Calculated properties

trisodium thioantimonite in P213
functional: r²SCAN shifted to the HSE06 gap
onset of direct absorption at 10 per μm: 3.35 eV
direct absorption at 589 nm: 0.00 per μm
efficiency of an ideal solar cell 0.5 μm thick by direct absorption: 2.0 %

Sr6ZrO8 in Fm-3m
functional: r²SCAN shifted to the HSE06 gap
onset of direct absorption at 10 per μm: 5.57 eV
direct absorption at 589 nm: 0.00 per μm
efficiency of an ideal solar cell 0.5 μm thick by direct absorption: 0.0 %

Sr2IrNbO6 in Fm-3m
functional: r²SCAN shifted to the HSE06 gap
onset of direct absorption at 10 per μm: 3.88 eV
direct absorption at 589 nm: 0.00 per μm
efficiency of an ideal solar cell 0.5 μm thick by direct absorption: 0.7 %

Cs2MnICl6 in I4/mmm
functional: r²SCAN+U+rVV10 shifted to the HSE06 gap
onset of direct absorption at 10 per μm: 1.56 eV
efficiency of an ideal solar cell 0.5 μm thick by direct absorption: 29.5 %

Ag(BF4)Cl in P4/nmm
functional: r²SCAN shifted to the HSE06 gap
onset of direct absorption at 10 per μm: 1.53 eV
efficiency of an ideal solar cell 0.5 μm thick by direct absorption: 28.9 %

SrYMnSe4 in P21/m
functional: r²SCAN+rVV10 shifted to the HSE06 gap
onset of direct absorption at 10 per μm: 1.01 eV
efficiency of an ideal solar cell 0.5 μm thick by direct absorption: 30.7 %

CsYFeS3 in P21/m
functional: r²SCAN+rVV10 shifted to the HSE06 gap
onset of direct absorption at 10 per μm: 2.24 eV
direct absorption at 589 nm: 0.00 per μm

K2NaCrH6 in Fm-3m
functional: r²SCAN shifted to the HSE06 gap
onset of direct absorption at 10 per μm: 6.04 eV
direct absorption at 589 nm: 0.00 per μm
efficiency of an ideal solar cell 0.5 μm thick by direct absorption: 0.0 %

KYRuH6 in F-43m
functional: r²SCAN shifted to the HSE06 gap
onset of direct absorption at 10 per μm: 4.52 eV
direct absorption at 589 nm: 0.00 per μm
efficiency of an ideal solar cell 0.5 μm thick by direct absorption: 0.4 %

cubic double perovskite barium gadolinium niobate
functional: r²SCAN shifted to the HSE06 gap
onset of direct absorption at 10 per μm: 5.29 eV
direct absorption at 589 nm: 0.00 per μm
efficiency of an ideal solar cell 0.5 μm thick by direct absorption: 0.0 %

pyrochlore samarium zirconate
functional: r²SCAN shifted to the HSE06 gap
onset of direct absorption at 10 per μm: 6.30 eV
direct absorption at 589 nm: 0.00 per μm
efficiency of an ideal solar cell 0.5 μm thick by direct absorption: 0.0 %

C24H12B2N4S4 in P-1
functional: r²SCAN+rVV10 shifted to the HSE06 gap
onset of direct absorption at 10 per μm: 1.95 eV
efficiency of an ideal solar cell 0.5 μm thick by direct absorption: 22.1 %

C28H24N2O4S4 in P-1
functional: r²SCAN+rVV10 shifted to the HSE06 gap
onset of direct absorption at 10 per μm: 1.94 eV
efficiency of an ideal solar cell 0.5 μm thick by direct absorption: 16.3 %

Rb2LiPuF6 in Fm-3m
functional: r²SCAN shifted to the HSE06 gap
onset of direct absorption at 10 per μm: 6.64 eV
direct absorption at 589 nm: 0.00 per μm
efficiency of an ideal solar cell 0.5 μm thick by direct absorption: 0.0 %

CdThF6 in Fm-3m
functional: r²SCAN shifted to the HSE06 gap
onset of direct absorption at 10 per μm: 9.14 eV
direct absorption at 589 nm: 0.00 per μm
efficiency of an ideal solar cell 0.5 μm thick by direct absorption: 0.0 %

Ra2NiNpO6 in Fm-3m
functional: r²SCAN+U shifted to the HSE06 gap
onset of direct absorption at 10 per μm: 4.14 eV
direct absorption at 589 nm: 0.00 per μm
efficiency of an ideal solar cell 0.5 μm thick by direct absorption: 0.7 %

ReO3-type CaHfF6
functional: r²SCAN shifted to the HSE06 gap
onset of direct absorption at 10 per μm: 10.20 eV
direct absorption at 589 nm: 0.00 per μm
efficiency of an ideal solar cell 0.5 μm thick by direct absorption: 0.0 %

Rb3TeO4F in P-43m
functional: r²SCAN shifted to the HSE06 gap
onset of direct absorption at 10 per μm: 5.92 eV
direct absorption at 589 nm: 0.00 per μm
efficiency of an ideal solar cell 0.5 μm thick by direct absorption: 0.0 %